At the PBEsol+SOC level, the NpS2 (001) surface (space group #129) (22.4-Å-thick slab) shows a density of states within about 0.2 eV of the Fermi level of 1.765 states/eV per atom, a largest spin moment on one atom of 3.161 μB and a largest orbital moment on one atom, in size of 2.673 μB.
At the PBEsol level, CoScZn (space group #74) (+2% (100) biaxial strain, out-of-plane dimension fixed) shows a density of states within about 0.2 eV of the Fermi level of 0.718 states/eV per atom, an energy relative to the unstrained cell of 10.31 meV/atom and a mean in-plane stress, positive in tension of 5.637 GPa.
According to SCAN+rVV10, Al5TaTi4 (space group #123) (+1.6% (001) biaxial strain, out-of-plane dimension fixed) has a density of states within about 0.2 eV of the Fermi level of 0.724 states/eV per atom.
At the TM level, Co2NbRu2W (space group #44) shows a density of states within about 0.2 eV of the Fermi level of 1.209 states/eV per atom, a spin polarisation near the Fermi level of -10.19 % and a largest spin moment on one atom of 1.260 μB.
According to PBEsol, CoAuBi3 (space group P21/m) (+1% biaxial strain in the (001) plane) has a density of states within about 0.2 eV of the Fermi level of 0.587 states/eV per atom, an energy relative to the unstrained cell of 1.354 meV/atom and a mean in-plane stress, positive in tension of 0.951 GPa.
At the HSE06 level, AgZrZnSn (space group Pmmm) shows a density of states within about 0.2 eV of the Fermi level of 0.266 states/eV per atom and a mean Fermi velocity of 8.001 10⁵ m/s.
At the PBEsol level, BaSb (space group #225) shows a density of states within about 0.2 eV of the Fermi level of 1.471 states/eV per atom, a mean Fermi velocity of 3.900 10⁵ m/s and an energy relative to the P-62m structure of 309.1 meV/atom.
According to PBEsol, CaCuO2 (space group #65) (under 8 GPa) has a density of states within about 0.2 eV of the Fermi level of 0.263 states/eV per atom.
At the PBEsol+SOC level, MoNbPd (space group #129) (-1% (001) biaxial strain) shows a density of states within about 0.2 eV of the Fermi level of 0.675 states/eV per atom.
According to r2SCAN, Cd2N4VW (space group #187) (same cell size and shape as Cd2WMoN4) has a density of states within about 0.2 eV of the Fermi level of 0.267 states/eV per atom, a spin polarisation near the Fermi level of -26.64 % and a largest spin moment on one atom of 1.029 μB.
According to PBEsol, CoIn4 (space group #139) has a density of states within about 0.2 eV of the Fermi level of 0.618 states/eV per atom.
At the LDA level, AlNb (space group #65) shows a density of states within about 0.2 eV of the Fermi level of 0.473 states/eV per atom, a mean Fermi velocity of 5.290 10⁵ m/s, a Drude plasma energy (mean over directions) of 5.482 eV and a resistivity times mean free path, ρλ (mean over directions) of 11.10 10⁻¹⁶ Ω m².
According to vdW-DF-cx, Al6CaZn (space group #123) has a density of states within about 0.2 eV of the Fermi level of 0.300 states/eV per atom.
According to PBEsol, the Fe5Sn (100) surface (space group #12) (14.3-Å-thick slab) has a density of states within about 0.2 eV of the Fermi level of 0.786 states/eV per atom, a spin polarisation near the Fermi level of -25.73 % and a largest spin moment on one atom of 2.506 μB.
According to LDA, ε-tantalum nitride (space group #189) (+3.6% shear, axes [1-100] and [11-20]) has a density of states within about 0.2 eV of the Fermi level of 0.108 states/eV per atom.
According to WC, C49 titanium disilicide (space group #63) (ε_[001] = +4.5%, uniaxial) has a density of states within about 0.2 eV of the Fermi level of 0.288 states/eV per atom.
At the r2SCAN-L level, RuPd2NiSi4 (space group Pm) (+0.5% uniaxial strain along [010]) shows a density of states within about 0.2 eV of the Fermi level of 0.243 states/eV per atom.
According to r2SCAN, InPd2Pt2 (space group #71) has a density of states within about 0.2 eV of the Fermi level of 0.750 states/eV per atom.
According to HSE06, MgPtSc (space group #63) has a density of states within about 0.2 eV of the Fermi level of 0.498 states/eV per atom.
At the HSE06 level, AgGa2Lu3 (space group #123) shows a density of states within about 0.2 eV of the Fermi level of 0.469 states/eV per atom.
At the GAM level, Ni4SiY (space group #65) shows a density of states within about 0.2 eV of the Fermi level of 0.630 states/eV per atom.
At the HSE06 level, BSeTiZr (space group #160) shows a density of states within about 0.2 eV of the Fermi level of 0.368 states/eV per atom and a mean Fermi velocity of 4.724 10⁵ m/s.
According to SCAN, Ti3Nb (space group Amm2) has a density of states within about 0.2 eV of the Fermi level of 1.591 states/eV per atom and a mean Fermi velocity of 2.638 10⁵ m/s.
At the PBEsol level, Al3Co4Ni (space group #160) shows a density of states within about 0.2 eV of the Fermi level of 0.946 states/eV per atom, a spin polarisation near the Fermi level of -46.20 % and a largest spin moment on one atom of 1.754 μB.